First-principles data

Formula  Space group  Theory  Calculated band gap [eV]
SrPdIn3Ga  #8  HSE  0.00